ordered Cd$_{0.2}$Mg$_{0.8}$O in #119
functional: hybrid DFT (HSE06)
volume of the conventional unit cell: 253.3 Å³
number of atoms in the cell: 20

MgAl$_2$O$_4$ in #139
functional: DFT (r2SCAN)
unit cell volume (Z = 2): 137.0 Å³

Fe$_6$CoPt in #123
functional: PET-OMat-S (machine-learned potential)
conventional cell volume: 98.71 Å³
number of formula units Z: 1

ZnIn4As4S in R3m
functional: DFT-PBEsol
conventional cell volume (hexagonal axes, Z = 3): 797.1 Å³
volume per atom: 26.57 Å³